First-principles data

At the vdW-DF2 level, SrSnS2 (space group R-3m) shows a conventional cell volume (hexagonal axes) of 343.7 Å³ and a number of formula units Z of 3. According to DFT-r2SCAN, Co2CuIn (space group P4/mmm) has a unit cell volume (4 atoms) of 54.21 Å³. According to DFT-PBE, LiCoGa2 (space group Fm-3m) has a conventional cell volume of 203.0 Å³ and a number of formula units Z of 4. According to DFT-r2SCAN, YCuAsI (space group P-3m1) has a cell volume V of 209.0 Å³ and a number of formula units Z of 2.